Computed values

compound & symmetry & functional & mean K Bader volume [Å³] & mean Er Bader volume [Å³] & mean Cl Bader volume [Å³] \\
\hline
potassium erbium chloride (K$_{3}$ErCl$_{6}$) & P2$_{1}$/c & r2SCAN+rVV10 & 21.3 & 14.0 & 34.1 \\